| Crystal | Space group | Functional | Result |
|---|---|---|---|
| GaB₅N₃P₃ | #156 | rev-vdW-DF2 | unit cell volume 118.5 Å³; number of formula units Z 1 |
| AgMoZr₂ | #123 | mBEEF | cell volume 76.90 Å³; number of atoms in the cell 4 |
| Al₃GaAs₃Sb | #156 | SevenNet-0+D3(BJ) (machine-learned potential) | unit cell volume (8 atoms) 194.0 Å³; volume per atom 24.25 Å³ |
| AuMgBa₂ | #156 | r2SCAN | cell volume V (Z = 1) 176.0 Å³ |
| Ni₄GeSi₃ | #146 | LDA | unit cell volume (hexagonal axes, 24 atoms) 271.0 Å³; volume per atom 11.29 Å³ |
| Ag₃Cu₇ | #123 | r2SCAN+rVV10 | unit cell volume (Z = 1) 130.1 Å³ |
| CoThBN | #129 | r2SCAN | unit cell volume 98.88 Å³; number of formula units Z 2 |
| GaNaS₂ | #187 | PBE+D3(BJ) | unit cell volume (Z = 2) 191.0 Å³ |
| NiWTi₂ | #123 | r2SCAN-L | unit cell volume (4 atoms) 59.35 Å³; volume per atom 14.84 Å³ |
| Cu₂La₂I | #187 | PBE | unit-cell volume 139.9 Å³; number of atoms in the cell 5 |
| Cd₄Pb₄S₇Se | #8 | PET-MAD-S 1.6 (machine-learned potential) | volume of the conventional unit cell 929.8 Å³; number of formula units Z 2; volume per atom 29.06 Å³ |
| Ni₃Ba | #166 | MACE-MPA-0 (machine-learned potential) | cell volume V (hexagonal axes, Z = 3) 241.2 Å³ |